Computed values

Sr4IrAu in P4/mmm by HSE06 (remark: doubtful: it includes the strain energy of another functional's geometry) => formation energy -0.31 eV per atom
Sc3Zr2Bi3 in P63/mcm by r2SCAN => bulk modulus 83 GPa
ScPd4In3 in I4/mmm by r2SCAN => width of hyperbolic range 0.00 eV, mean interband ε2 from 800 to 2500 nm 28
Ba2TaNbO6 in Fm-3m, Fe substituting for Ta, 1 in 4 by r2SCAN => lattice constant a 8.196 Å, mean distance from the doped site to its 6 nearest neighbours 2.124 Å, change in volume per atom -0.008 %
C8H28F6N2O4V2 in P-1, at 0.5 GPa by r²SCAN+D3(BJ)+SOC => calculated band gap 2.10 eV
α-quartz germanium dioxide, pair made of silicon at the germanium position and aluminum at the germanium position by PBE0 => binding energy (positive if they attract) (Al_Ge(+1) + Si_Ge(0) → Al_Ge–Si_Ge(+1)) -0.01 eV, binding energy (positive if they attract) (Al_Ge(0) + Si_Ge(0) → Al_Ge–Si_Ge(0)) 0.07 eV, binding energy (positive if they attract) (Al_Ge(-1) + Si_Ge(0) → Al_Ge–Si_Ge(-1)) 0.02 eV
LaAu4ZnIn in I-4m2, with the lattice vectors of SrAu4ZnIn by LDA => density of states within about 0.2 eV of the Fermi level 0.361 states/eV per atom
Ba6N3HBr2 in P-3m1 by r²SCAN+rVV10 shifted to the HSE06 gap => refractive index at long wavelengths 2.27, electronic permittivity 5.15, refractive index at 589 nm 2.50, birefringence at long wavelengths 0.001, birefringence at 589 nm 0.022, onset of direct absorption at 1 per μm 2.32 eV
alpha-magnesium hydride in P42/mnm by a fit to the RPA's screening (on r²SCAN's bands) => inverse range of the screening 1.18 Å⁻¹
Zr3Pd3ZnIn2 in Amm2 by r2SCAN => nearest neighbours (Pd–Zn) 2.58 Å, nearest neighbours (Pd–In) 2.71 Å, nearest neighbours (Zr–Pd) 2.78 Å
LaMgCuP2 in P3m1 by r2SCAN => static dielectric constant 20.1
Ta2WRu in Fm-3m by Eliashberg theory (on r²SCAN's linear response, with PBEsol's spin-orbit correction) => Sommerfeld coefficient γ in r2SCAN, with any correction for spin-orbit coupling 2.14 mJ/(mol K²), superconducting temperature by anisotropic Eliashberg theory in r2SCAN, with any correction for spin-orbit coupling 0.0 K, electron-phonon coupling λ in r2SCAN, with any correction for spin-orbit coupling 0.11, superconducting temperature by isotropic Eliashberg theory in r2SCAN, with any correction for spin-orbit coupling 0.0 K, product of λ and the phonons' mean square energy 48.3 meV², logarithmic mean energy of the phonons that couple in r2SCAN, with any correction for spin-orbit coupling 18.8 meV
Sr2HgAsSb in Cmc21, (100) surface plane, t_film = 6.9 Å by r²SCAN+D3(BJ) => surface ionization energy 4.02 eV
Al3Sc(111)/MgF2(110) (rutile type) stack by r²SCAN+rVV10 => spacing 2.10 Å
MgHg2Te3 in I-4m2 by HSE06 => calculated band gap 0.87 eV
BaAu3GaS4 in C2/m by r2SCAN => density 6.87 g/cm³, energy above competing phases 129 meV/atom, cohesive energy 3.76 eV/atom